Task: estimate the rVV10 result for Al<sub>3</sub>GaN<sub>3</sub>Sb [P3m1].
Answer: unit cell volume 120.3 Å³ and number of atoms in the cell 8

Q: What does SevenNet-l3i5 (machine-learned potential) give for CuTlO<sub>2</sub> [P6<sub>3</sub>/mmc]?
A: The unit cell volume (Z = 2) is 127.4 Å³.

Task: estimate the MACE-MPA-0 (machine-learned potential) result for cubic CsMnF3 [Pm-3m] (remark: not the ground state).
Answer: cell volume (Z = 1) 85.66 Å³ and volume per atom 17.13 Å³

Task: estimate the HSE result for YCaB<sub>4</sub> [P6/mmm].
Answer: unit cell volume (Z = 1) 72.89 Å³

Task: estimate the HSE result for La2CoRh2Ni [C2/m].
Answer: conventional cell volume (12 atoms) 205.5 Å³

Q: What does AM05 give for Pb3Zn3Se4Te2 [P3m1]?
A: The unit-cell volume is 392.6 Å³, the number of atoms in the cell is 12 and the volume per atom is 32.72 Å³.

Q: What does GGA-PBEsol give for SnCu<sub>5</sub>Si [P4/mmm]?
A: The volume of the unit cell is 95.77 Å³ and the number of atoms in the cell is 7.

Task: estimate the GGA-PBEsol result for FeZr<sub>3</sub> [Cmcm].
Answer: conventional cell volume 306.8 Å³ and number of formula units Z 4

Task: estimate the r2SCAN+rVV10 result for Heusler InCo<sub>2</sub>Fe.
Answer: cell volume V 207.6 Å³ and number of atoms in the cell 16

Task: estimate the GGA-PBEsol result for Al<sub>3</sub>Cu<sub>3</sub>Ru<sub>4</sub> [Cm].
Answer: conventional cell volume 259.6 Å³, number of atoms in the cell 20 and volume per atom 12.98 Å³

Task: estimate the MACE-MPA-0 (machine-learned potential) result for Ta<sub>2</sub>Co<sub>3</sub>Si<sub>4</sub> [P-3m1].
Answer: conventional cell volume 129.8 Å³ and number of formula units Z 1

Task: estimate the r2SCAN+rVV10 result for ScCsCl<sub>3</sub> [P6<sub>3</sub>/mmc].
Answer: unit cell volume (10 atoms) 277.5 Å³

Q: What does r²SCAN give for SnSi<sub>2</sub> [P3m1]?
A: The unit-cell volume (12 atoms) is 294.2 Å³.

Task: estimate the GGA-PBEsol result for SnGe<sub>2</sub>C<sub>3</sub> [Imm2].
Answer: conventional cell volume 157.6 Å³ and number of formula units Z 2

Task: estimate the r2SCAN+rVV10 result for NaCdIn3(P2S6)3 [R3].
Answer: unit-cell volume (hexagonal axes, Z = 3) 1968 Å³ and volume per atom 22.62 Å³

Q: What does GGA-PBEsol give for SiGe [R3m]?
A: The unit cell volume (hexagonal axes) is 639.1 Å³ and the number of formula units Z is 15.

Q: What does GGA-PBE give for Sr2AsBr [R-3m]?
A: The unit-cell volume (hexagonal axes) is 406.0 Å³, the number of formula units Z is 3 and the volume per atom is 33.83 Å³.

Task: estimate the GGA-PBEsol result for CoLaSi<sub>3</sub> [I4mm].
Answer: conventional cell volume 163.8 Å³ and number of atoms in the cell 10

Task: estimate the r2SCANh result for Mg<sub>2</sub>BaSb<sub>2</sub> [P-3m1].
Answer: conventional cell volume (Z = 1) 162.2 Å³ and volume per atom 32.44 Å³

Task: estimate the MACE-MPA-0+D3(BJ) (machine-learned potential) result for GaAlP<sub>2</sub>S<sub>8</sub> [C2].
Answer: unit cell volume 511.6 Å³ and number of formula units Z 2

Q: What does GGA-PBEsol give for ZrCaNa<sub>2</sub>O<sub>4</sub> [P1]?
A: The unit cell volume is 310.1 Å³ and the number of formula units Z is 3.

Task: estimate the HSE12s result for ordered Ir<sub>3</sub>In<sub>0.5</sub>Al<sub>0.5</sub> [P4/mmm].
Answer: unit cell volume 115.9 Å³ and number of atoms in the cell 8

Q: What does PET-OMat-S (machine-learned potential) give for SnCdRh<sub>2</sub> [Fm-3m]?
A: The cell volume is 270.0 Å³ and the number of atoms in the cell is 16.

Task: estimate the MACE-MPA-0 (machine-learned potential) result for Ga<sub>3</sub>B<sub>2</sub>NP<sub>4</sub> [R3m].
Answer: cell volume V (hexagonal axes) 450.9 Å³, number of formula units Z 3 and volume per atom 15.03 Å³